Calculated properties

Within GGA-PBEsol, Rb$_2$Sb$_2$SSe$_3$ (P1, No. 1) is found to have an orientationally averaged effective hole mass (harmonic average) of 2.246 m₀, an isotropic shear modulus μ (Hill approximation) of 6.37 GPa, an E$_{VRH}$ of 16.59 GPa, a Poisson's ratio from the Hill-averaged bulk and shear moduli of 0.301, a polycrystalline longitudinal sound velocity of 2.341 km s⁻¹ and a transverse elastic wave velocity in the polycrystal of 1.248 km s⁻¹.

N$_\text{O}$ in α-Li$_3$BO$_3$ (site 4e at 0.14 0.17 0.72, in the growth that favours it most) was studied in r²SCAN with HSE06 band edges, where its ΔE$_f$(q = 0) with the Fermi energy at the VBM equals 1.97 eV and its ΔE$_f$(q = -1) with the Fermi energy at the VBM equals 5.26 eV.

Ag$_4$Au$_4$Ca$_2$SrBa (C2/m, No. 12) was studied in r²SCAN, where its average bond length from Ba to its 14 closest atoms equals 3.586 angstrom and its average bond length from Sr to its 14 closest atoms equals 3.558 angstrom.

In$_4$SbS$_8$ (Cm, No. 8) was studied in r²SCAN+rVV10, where its DOS at E$_F$ equals 0.047 per eV per atom.

Within r²SCAN, PaGaBaO$_5$ (C2/c, No. 15) is found to have an E$_{hull}$ of 36 meV/atom, a cohesive energy (E$_{coh}$) of 6.35 eV/atom, a mass density of 6.46 g/cm³ and an energy of formation including the spin-orbit interaction of -3.186 eV/atom.

Within r²SCAN, the Ti$_5$Ge$_3$/AlGaAs$_2$(001) interface is found to have an interfacial energy of 0.453 J/m².

Within DD-RSH-CAM with spin-orbit coupling, AlGaBeGeN$_4$ (I-4, No. 82) is found to have an offset of the lowest direct gap above the band gap calculated with DD-RSH-CAM of 0.00 eV.

Within r²SCAN, K$_2$RbCsI$_4$ (P2/m, No. 10) (at 4 GPa) (remark: without LO-TO splitting) is found to have a highest optical phonon frequency at Γ of 165 cm-1.

CaSrPo$_2$ (R-3m, No. 166) was studied in r²SCAN, where its r2SCAN E$_g$ w/o SOC equals 1.84 eV.

Ir$_2$GaBa$_5$O$_{11}$ (Pnma, No. 62) was studied in HSE, where its computed direct band gap equals 1.40 eV.

Within SCAN+rVV10, ZrZnAl2 (P4/mmm) is found to have a volume per atom of 16.5 Å^3/atom.

Co6Ge2P (P-62m) was studied in r²SCAN, where its average Bader volume per Co atom equals 10.7 Å3, its average Bader volume per Ge atom equals 13.5 Å3 and its average Bader volume per P atom equals 12.0 Å3.

trigonal CaMg$_2$Sb$_2$(0001) covered by tetragonal YSi$_2$(001), coincidence cell 2 was studied in r²SCAN+rVV10, where its minimum interfacial distance equals 2.64 angstrom and its interface dipole barrier equals 0.777 eV.

a (010)-oriented Ti$_5$C$_4$N surface (Immm, No. 71) (top layer Ti$_5$C$_4$N, then Ti$_5$C$_4$N) was studied in r²SCAN, where its E$_{surf}$ equals 1.65 J/m².

When unstrained ZnTe (phase not stated) is measured, the hole mass is 0.6 m_e (weighted average). ZnTe (P6$_4$22, No. 181) (-1% biaxial strain in the (10-10) plane) was studied in GGA-PBEsol, where its orientationally averaged effective hole mass (harmonic average) equals 0.104 m₀, its total energy per atom referenced to zero strain equals 2.122 meV/atom and its average in-plane stress (tensile positive) equals -1.075 GPa.

Within r²SCAN with spin–orbit coupling, BiAgOS (P4/nmm, No. 129) (remark: The undoped crystal's own electrons and holes change the coefficient by 10 μV/K or more up to 10¹⁸ per cm³ at 600 K and up to 10¹⁹ at 900 K, and the second set's often at heavier doping and lower temperature too. Those values, of which some even have their sign reversed, hang on the gap, and on giving electrons and holes the same relaxation time. r2SCAN usually makes a gap too narrow. HSE06 gives these bands a gap of 1.12 eV) is found to have an intrinsic electrical conductivity in the a direction divided by the relaxation time at 600 K of 0.011 ×10¹⁸ per Ω m s, an intrinsic electrical conductivity in the a direction divided by the relaxation time at 900 K of 0.19 ×10¹⁸ per Ω m s, a c-axis electrical conductivity per relaxation time σ/τ of the undoped material at 600 K of 0.0050 ×10¹⁸ per Ω m s and a c-axis electrical conductivity per relaxation time σ/τ of the undoped material at 900 K of 0.070 ×10¹⁸ per Ω m s.